Calculated properties

Crystal & Space group & Method & Result \\
\hline
NiPdSi$_2$ & #26 & PBE & unit cell volume 109.0 Å³; number of formula units Z 2 \\
CoAuGe2 & Pmn21 & PET-OMat-S (machine-learned potential) & cell volume V (Z = 2) 128.2 Å³ \\
Ti$_2$HfS$_6$ & #162 & PET-MAD-S 1.6+D3(BJ) (machine-learned potential) & volume of the conventional unit cell (Z = 1) 180.7 Å³ \\
Pt$_2$NiGe$_3$ & #12 & r2SCAN & conventional cell volume 384.5 Å³; number of formula units Z 4 \\
Ti$_2$BiNaO$_6$ & #15 & AM05 & volume of the unit cell (40 atoms) 618.9 Å³ \\
MnLi$_2$O$_2$F & #9 & MACE-MPA-0 (machine-learned potential) & conventional cell volume 226.5 Å³; number of formula units Z 4; volume per atom 9.438 Å³ \\
SnLa$_3$ & #221 & PET-OMat-S (machine-learned potential) & conventional cell volume 128.2 Å³; number of atoms in the cell 4 \\
wurtzite AlP & #186 & LDA & volume of the conventional unit cell (Z = 2) 80.37 Å³ \\